Calculations on Co2 Ta3 W1 (Fmm2) with PBEsol yield a density of states within about 0.2 eV of the Fermi level of 0.866 states/eV per atom.
Calculations on Cu1 Mo4 Ru1 W2 (Pmmm) with HSE06 yield a density of states within about 0.2 eV of the Fermi level of 0.753 states/eV per atom.
Calculations on Si4 Sr1 Y1 (I-4m2) (on the lattice of SrYAl4) with r2SCAN+SOC yield a density of states within about 0.2 eV of the Fermi level of 0.428 states/eV per atom.
With PBEsol, we obtain for Ga2 Si1 Sn1 Sr3 (Imm2) a density of states within about 0.2 eV of the Fermi level of 0.310 states/eV per atom.
Calculations on Cu1 Ge1 Zr1 (I4/mmm) (on the lattice of CuTiGe) with r²SCAN yield a density of states within about 0.2 eV of the Fermi level of 0.260 states/eV per atom, a resistivity times mean free path, ρλ (mean over directions) of 16.70 10⁻¹⁶ Ω m² and a resistivity times mean free path, ρλ (in the basal plane) of 15.80 10⁻¹⁶ Ω m².
With r2SCAN+rVV10, we obtain for Ag1 Ni1 Ti4 (Cmmm) (on the lattice of Ti4PdAg) a density of states within about 0.2 eV of the Fermi level of 0.631 states/eV per atom.
With HSE06, we obtain for Rh5Ni (P4/mmm) a density of states within about 0.2 eV of the Fermi level of 0.860 states/eV per atom.
Calculations on ScZr3N4 (Cmmm) with HSE06 yield a density of states within about 0.2 eV of the Fermi level of 0.216 states/eV per atom.